When InBa2Si (space group Amm2, orthorhombic) is calculated with DFT (r2SCAN), the 44 component of the elastic stiffness tensor in Voigt notation is 16.0 GPa, the 55 component of the elastic stiffness tensor in Voigt notation is 13.0 GPa and the 66 component of the elastic stiffness tensor in Voigt notation is 28.5 GPa.

When AlNi14As (space group P4/mmm, tetragonal) is calculated with DFT (r2SCAN), the magnetization is 0.53 T and the spin polarization ratio at the Fermi level is -76 %.

We ran r2SCAN+rVV10 shifted to the HSE06 gap on Ag2(SH)Cl (space group P4mm) and found that its zero-frequency electronic refractive index is 2.18, its ε∞ is 4.76, its index of refraction at 589 nm is 2.26, its optical anisotropy Δn in the long-wavelength limit is 0.131, its Δn(589 nm) is 0.152 and its direct absorption onset at α = 1 μm⁻¹ is 3.90 eV.

We ran anisotropic Eliashberg theory in r2SCAN on Pd6Na2P (space group Fm-3m, cubic) and found that its r2SCAN superconducting critical temperature from the anisotropic Eliashberg equations with any spin–orbit coupling (SOC) correction applied is 0.0 K.